Within r2SCAN + SOC, electrons in CaZr4O9 in C2/m is found to have a Seebeck coefficient at 300 K and a carrier concentration of 1e+18 cm⁻³ of -540 μV K⁻¹, a Seebeck coefficient at 300 K and a carrier concentration of 1e+19 cm⁻³ of -341 μV K⁻¹, a Seebeck coefficient at 300 K and a carrier concentration of 1e+20 cm⁻³ of -147 μV K⁻¹ and a Seebeck coefficient at 300 K and a carrier concentration of 1e+21 cm⁻³ of -22 μV K⁻¹.

a-Si₀.₆₁Al₀.₃₉Ox was studied in r2SCAN+rVV10 (remark: a learned potential made the glass), where its minimum thermal conductivity κ_min at 300 K from the Cahill model equals 1.1 W/mK, its high-T Cahill-Watson-Pohl minimum thermal conductivity equals 1.3 W/mK, its speed of sound (longitudinal) equals 6.26 km s⁻¹ and its shear wave velocity equals 3.61 km s⁻¹.

a-Hf₀.₆₇Al₀.₃₃Ox was studied in r2SCAN with HSE06's shift (remark: a learned potential made the glass), where its calculated band gap energy by the Tauc method equals 5.676 eV and its optical constant n at 633 nm equals 1.980.

Within MACE-MPA-0 (machine-learned potential), TiB (titanium monoboride) in Pnma, No. 62 is found to have a heat of formation of -0.85 eV atom⁻¹. Experiment gives TiB (Pnma) a formation enthalpy of -160.25 kJ/mol, or -0.83044 eV/atom (298 K).

Within r²SCAN, V₆AlGe in Pm3̄, No. 200 is found to have a magnetization of 0.26 T and a spin polarization P at the Fermi energy of -25 %.

CdZnSe₂ in Cm, No. 8 (calculated at 300 K) was studied in r2SCAN+rVV10, where its median mean free path Λ of thermal energy carriers equals 93 nm, its median velocity of the phonons responsible for heat conduction equals 1.9 km s⁻¹ and its median phonon scattering time for heat-carrying modes equals 52 ps.

Within r2SCAN + SOC, electrons as charge carriers in Cs₃(B₁₂H₁₂)Br in R3̄m, No. 166 is found to have a Seebeck coefficient at 300 K and a carrier concentration of 1e+18 cm⁻³ of -381 μV K⁻¹, a Seebeck coefficient at 300 K and a carrier concentration of 1e+19 cm⁻³ of -192 μV K⁻¹ and a Seebeck coefficient at 300 K and a carrier concentration of 1e+20 cm⁻³ of -62 μV K⁻¹.

Sc3In3Al2N8 in P2/m (-1% uniaxial strain along [010]) was studied in GGA-PBEsol, where its lowest ω_opt(Γ) (< 0 if imaginary) equals 121.0 1/cm, its ε∞ (isotropic average) equals 8.455 and its orientationally averaged refractive index in the long-wavelength limit equals 2.908.

A neutral rubidium vacancy (Vac_{Rb}) in Rb₂LiVBr₆ in P3̄m1, No. 164 (supercell size: 30 atoms) was studied in DFT-LDA, where its average DOS within approximately ±0.4 eV of the Fermi level equals 0.414 states/eV per atom, its near-EF spin polarization equals 99.96 %, its total magnetization of the cell equals 5 μ_B and its maximum local spin moment equals 1.749 μ_B.

Within r2SCAN+rVV10, Y₃Zr₂N₄ in P3̄m1, No. 164 is found to have a NN Zr–N separation of 2.30 angstrom and a NN Y–N separation of 2.40 angstrom.

Within GGA-PBEsol, Li2MgGeS2Se2 in C2 is found to have a heat of formation of -0.96 eV atom⁻¹.

SeOClF in P2₁, No. 4 was studied in r2SCAN+D4, where its magnetic moment equals 0.00 μ_B/atom.

Within HSE, RbSbF₆ (rubidium hexafluoroantimonate) in R3̄, No. 148 is found to have a calculated bandgap of 7.75 eV.

The (100) face of SrVO₂(PO₄) in P2₁/c, No. 14 (outermost layer O, subsurface O and VP, from the bulk band edges) was studied in r²SCAN, where its surface ionization potential equals 8.55 eV.

La₃Cu₃Ga₂ in Cmcm, No. 63 was studied in r²SCAN, where its interband imaginary permittivity ε″ at 3 eV equals 8.6 and its interband imaginary permittivity ε″ at 5 eV equals 7.9.

Within HSE, a substitutionally disordered alloy of Sb₀.₀₄₂Y₁.₉₅₈O₃ in Ia3̄, No. 206 (remark: The cell didn't keep the structure that is given, since the atoms of one kind of site moved 0.13 Å together, so its values are those of a distorted form) is found to have a calculated fundamental gap including spin–orbit effects of 3.97 eV.

Sr2NbIrO6 in Fm-3m was studied in r²SCAN, where its mean atomic volume equals 12.8 Å^3/atom.

Cu₂HfGe in Cmcm, No. 63 was studied in r²SCAN, where its principal component of the electric field gradient at the copper site equals 1.24 ×10²¹ V/m², its asymmetry parameter η of the Cu EFG tensor equals 0.80, its unsigned quadrupole coupling constant (QCC) of Cu equals 6.62 MHz, its highest zero-field quadrupole resonance frequency of the Cu nuclei equals 3.65 MHz, its principal component of the electric field gradient at the hafnium site equals 5.26 ×10²¹ V/m² and its asymmetry parameter η of the Hf EFG tensor equals 0.69.

A hydrogen interstitial (Hᵢ) in V₂WO₈ in Cm, No. 8 was studied in r2SCAN with HSE06 band edges (remark: further charges may be stable), where its donor level (+/0) above Ev equals 2.44 eV and its donor level (+/0) below Ec equals 0.22 eV.

Within HSE, CsRbHgGeSe₄ in I222, No. 23 (remark: doubtful) is found to have a CBM effective mass of 0.50 m0.

Within r²SCAN, Pd₃Au₂Sn in Cmmm, No. 65 is found to have an interband imaginary permittivity ε″ at 0.5 eV of 69, an interband imaginary permittivity ε″ at 0.75 eV of 41, an interband imaginary permittivity ε″ at 1 eV of 26, an interband imaginary permittivity ε″ at 1.25 eV of 22, an interband imaginary permittivity ε″ at 1.5 eV of 19 and an interband imaginary permittivity ε″ at 2 eV of 14.

Within r²SCAN, SrZnS₂ in Pnma, No. 62 is found to have a mh* along a of 1.1 m0, a hole eff. mass (c direction) of 6.6 m0 and a hole mass along the b-axis of 12 m0.

Within GGA-PBEsol, the (112̄0) face of Ru₂Ni₂Cu₃ in R3m, No. 160 (5.1 Å slab) is found to have a mean nearest-neighbour (NN) spacing of 2.421 angstrom, a separation of the film's two opposite outermost atomic planes of 3.647 angstrom and a min. internuclear distance of 2.393 angstrom.

Hole carriers in BaPtGe in P2₁3, No. 198 was studied in r2SCAN + SOC (remark: The undoped crystal's own electrons and holes change the coefficient by 10 μV/K or more up to 10²¹ per cm³ at 300 K, up to 10²¹ at 600 K and up to 10²¹ at 900 K, and the second set's often at heavier doping and lower temperature too. Those values hang on the overlap, and on giving electrons and holes the same relaxation time. HSE06 gives these bands no gap), where its peak τ-scaled power factor σS²/τ at 300 K equals 0.34 ×10¹⁰ W/(m K² s), its peak τ-scaled power factor σS²/τ at 600 K equals 1.8 ×10¹⁰ W/(m K² s) and its peak τ-scaled power factor σS²/τ at 900 K equals 4.2 ×10¹⁰ W/(m K² s).

LaCuAl₃ in I4mm, No. 107 was studied in r²SCAN, where its mean Bader charge on lanthanum atoms equals 1.36 e, its mean Bader charge on copper atoms equals -2.20 e and its mean Bader charge on aluminum atoms equals 0.28 e.

Within DFT-LDA, cubic monocalcium silicate perovskite in Pm3̄m, No. 221 (biaxially strained by +4.5% in the (110) plane) is found to have a total energy per atom referenced to zero strain of 56.84 meV per atom and a mean in-plane normal stress in the tension-positive convention of 21.36 GPa.

ScHf₂Sn₂ in P4/mbm, No. 127 was studied in r²SCAN, where its heat of formation equals -0.41 eV atom⁻¹.

Within r2SCAN+U, Ba₂AgPuO₆ in C2/m, No. 12 is found to have a mean Bader charge on silver atoms of 0.78 e, a mean Bader charge on barium atoms of 1.62 e, a mean Bader charge on plutonium atoms of 2.65 e and a mean Bader charge on oxygen atoms of -1.11 e.

The (011̄8) face of delafossite copper tantalum nitride (outermost layer N, subsurface CuTa, from the bulk band edges) was studied in HSE, where its surface electron affinity χ equals 4.09 eV.

Within r²SCAN, RbLuO₂ in R3̄m, No. 166 (calculated at 600 K) is found to have a median velocity of phonons carrying heat along the best-conducting direction of 1.9 km s⁻¹ and a median relaxation time of heat-carrying phonons along the highest-κ direction of 3.6 ps.

Ba vacancy in Ba2ScSbO6 in Fm-3m was studied in r2SCAN with HSE06 band edges (remark: further charges may be stable), where its double acceptor level (-/2-) above Ev equals 0.76 eV and its double acceptor level (-/2-) below Ec equals 4.59 eV.

Within r2SCAN+rVV10, the titanium nitride (100) [Fm3̄m]/ruthenium ditelluride (100) [Pa3̄] interface (remark: this method failed a lab check: work of separation) is found to have a work of separation of 0.77 J/m^2.